With r²SCAN, we obtain for CuCo5Te8 [F-43m, cubic] a N(EF) with SOC of 0.27 per eV per atom. With r²SCAN, we obtain for Ca4SnSb [P4/mmm, tetragonal] an electric field gradient Vzz at Ca of -0.94 ×10²¹ V/m², a η of the EFG at Ca of 0.72, a magnitude of CQ(Ca) of 0.923 MHz, a Ca NQR frequency ν_NQR (highest line) of 0.187 MHz, an electric field gradient Vzz at Sn of 1.72 ×10²¹ V/m² and a η of the EFG at Sn of 0.00. With Boltzmann equation in r2SCAN, with Te's mass set to 32.1, we obtain for sodalite-type Ca4Al6O12Te (temperature: 300, mass of: Te, mass: 32.1) a mean fractional linewidth ⟨Γ/ω⟩ at T = 300 K from the phonon BTE (r2SCAN, one element assigned a different mass) of 2.84 %. With HSE06, we obtain for Sb2O2(CO3) [Cm, monoclinic] a calculated lowest direct bandgap of 3.90 eV, a calculated energy gap including spin-orbit interaction of 3.59 eV and a calculated minimum direct band gap with spin-orbit coupling of 3.90 eV. Calculations on antisite calcium on the gallium sublattice in CaGa2S4 [Fddd, orthorhombic] (site 32h at 0.09 0.3 0.25) with r2SCAN with HSE06 band edges (remark: further charges may be stable) yield a (0/-1) level relative to the valence band maximum of 1.00 eV and a (0/-1) level's depth below the conduction band minimum of 2.95 eV. Calculations on holes in MgMoTeO6 [P21212, orthorhombic] with HSE06+SOC yield a S at carrier concentration 1e+18 cm⁻³ and T = 300 K of 767 μV K⁻¹, a S at carrier concentration 1e+19 cm⁻³ and T = 300 K of 569 μV K⁻¹, a S at carrier concentration 1e+20 cm⁻³ and T = 300 K of 372 μV K⁻¹ and a S at carrier concentration 1e+21 cm⁻³ and T = 300 K of 186 μV K⁻¹. Calculations on Co3CuAl2 [P4mm, tetragonal] (+3% biaxial strain in the (001) plane, other dimensions held) with PBEsol yield a lowest q = 0 optical phonon frequency ν_opt (minus sign if imaginary) of 128.2 1/cm. With r2SCAN+rVV10, we obtain for CsAgZnS2 [Cmme, orthorhombic] a distance to the convex hull of 0.0 meV per atom, a cohesive energy of 3.29 eV per atom and a ρ_calc of 4.80 g/cm^3.